compound, space group, system, method, remark, result
monoclinic Sr3Ni2Zn4, "C2/m, no. 12", -, r2SCAN meta-GGA, "metallic, and in good metals electrons carry most of the heat", bulk/shear modulus ratio 2.73; longitudinal acoustic velocity 3.51 km/s; shear wave velocity 1.74 km/s; mean sound speed 1.95 km/s; Debye temperature 205 K; theoretical minimum κL 0.48 W/m·K
Cd4ZnS5, R3m, "F on S's site, site 3a at 0 0 0.65, in the growth that favours it most", r2SCAN with HSE06 band edges, further charges may be stable, E_form at the VBM (q = +1) -0.73 eV; E_form at the VBM (q = -1) 3.28 eV
tetragonal Ta4RhSi, "P4/mcc, no. 124", -, r2SCAN meta-GGA, -, real part of the dielectric constant at a wavelength of 633 nm 3.5; imaginary part of the dielectric constant at a wavelength of 633 nm 24
Sc5TaC4, C2/m, "(20-1) surface, ending in half a plane of Sc over Sc and 2 C", r2SCAN meta-GGA, -, displacement of surface scandium atoms away from the middle of the slab -0.31 Å
CaAg8Ga4, I4/mmm, -, r2SCAN meta-GGA, -, width of the energy range where the principal components of Re ε differ in sign 0.00 eV; mean interband ε″ (800–2500 nm) 49
orthorhombic Rb2Cu2HfTe4, "C222, no. 21", -, r2SCAN+rVV10, -, splitting of the top two valence bands 0.46 eV
rhombohedral YCuO3, "R-3c, no. 167", -, r2SCAN+U, -, maximum altermagnetic spin splitting 0.10 eV; average altermagnetic spin splitting 0.021 eV; altermagnetic (AM) stabilisation energy ΔE = min(E_non-AM) − min(EAM) 138.5 meV per magnetic atom
MgNi2O3(O2), Cmcm, "(001) surface, ending in O over Ni", r2SCAN meta-GGA, -, displacement of surface oxygen atoms away from the middle of the slab -0.04 Å
La12Co6In, Im-3, -, r2SCAN meta-GGA, -, Co–Co nearest-neighbor distance 2.26 Å; La–Co nearest-neighbor distance 2.80 Å; La–In nearest-neighbor distance 3.72 Å
monoclinic Ba2NiAs2, "C2/c, no. 15", -, r2SCAN meta-GGA, -, volume per atom 28.4 Å3/atom
monoclinic Ag2MgGeO4, "Pc, no. 7", -, a search for surface states (r2SCAN+rVV10), may differ on a face or cut of like energy; a learned potential puts a cut that couldn't be used 0.06 J/m² lower, theoretical total in-gap energy width of surface states 0.35 eV; theoretical energy by which filled surface states extend into the bandgap 0.35 eV; theoretical energy depth to which empty surface states extend into the bandgap 0.00 eV
Ca2MgRu2, Immm, -, r2SCAN meta-GGA, -, imaginary part of the interband dielectric function at 3 eV 15; imaginary part of the interband dielectric function at 5 eV 4.2
tetragonal Ag2MgInTe4, "I-4, no. 82", -, r2SCAN+rVV10, -, bulk modulus 44 GPa
orthorhombic KNd2CuS4, "Cmcm, no. 63", -, r2SCAN meta-GGA, -, "u_rms(K) along a at 298 K 0.124 Å; rms displacement of K along the b axis at 298 K 0.126 Å; root mean square atomic displacement (K, ∥ c, 298 K) 0.179 Å; u_rms(Nd) along a at 298 K 0.079 Å; rms displacement of Nd along the b axis at 298 K 0.090 Å; root mean square atomic displacement (Nd, ∥ c, 298 K) 0.090 Å"
GdCrB4, Pbam, -, r2SCAN+rVV10, -, E_f -0.68 eV/atom
tetragonal GaSnSe2, "I4/mcm, no. 140", -, HSE06 hybrid DFT, -, theoretical band gap 0.00 eV
rhombohedral LaMg3Sb3, "R-3, no. 148", electrons as charge carriers, r2SCAN + SOC, "The undoped crystal's own electrons and holes change the coefficient by 10 μV/K or more up to 10¹⁸ per cm³ at 900 K, and the second set's often at heavier doping and lower temperature too. Those values hang on the gap, and on giving electrons and holes the same relaxation time. r2SCAN usually makes a gap too narrow. HSE06 gives these bands a gap of 0.97 eV", Seebeck coefficient S at T = 300 K and doping concentration 1e+18 cm⁻³ -619 μV K⁻¹; Seebeck coefficient S at T = 300 K and doping concentration 1e+19 cm⁻³ -421 μV K⁻¹; Seebeck coefficient S at T = 300 K and doping concentration 1e+20 cm⁻³ -227 μV K⁻¹; Seebeck coefficient S at T = 300 K and doping concentration 1e+21 cm⁻³ -54 μV K⁻¹
monoclinic Ba3V4O13, "C2/c, no. 15", free holes, r2SCAN + SOC, "The holes are so heavy that they may hop rather than move in bands, which the calculation assumes", Seebeck coefficient S at T = 300 K and doping concentration 1e+18 cm⁻³ 759 μV K⁻¹; Seebeck coefficient S at T = 300 K and doping concentration 1e+19 cm⁻³ 561 μV K⁻¹; Seebeck coefficient S at T = 300 K and doping concentration 1e+20 cm⁻³ 362 μV K⁻¹; Seebeck coefficient S at T = 300 K and doping concentration 1e+21 cm⁻³ 155 μV K⁻¹
triclinic ordered Zr0.25Ti0.75S2, "P1, no. 1", -, r2SCAN meta-GGA, -, conduction-band effective mass 0.73 mₑ
cubic Ni2Zn11, "I-43m, no. 217", -, r2SCAN meta-GGA, -, phonon cutoff energy 31 meV
monoclinic K2Ni3F8, "P2_1/c, no. 14", -, r2SCAN+U, the magnetic order is undecided, magnetic moment per atom 0.46 Bohr magnetons per atom
cubic HfIrCuAl, "F-43m, no. 216", "(110) face, 11.0-Å-thick slab", HSE06 hybrid DFT, -, vacuum work function 4.14 eV
orthorhombic Bi3GeS6, "Cmc2_1, no. 36", -, r2SCAN+rVV10, -, Bi-6s N(EF) per eV per Bi atom 0.006; Bi-6p N(EF) per eV per Bi atom 0.77; Ge-4s N(EF) per eV per Ge atom 0.24; Ge-4p N(EF) per eV per Ge atom 0.055; S-3p N(EF) per eV per S atom 0.17
rhombohedral Zr4Co7Ge3Si3, "R3m, no. 160", -, r2SCAN meta-GGA, -, DOS near EF (about ±0.4 eV) 0.497 states/eV per atom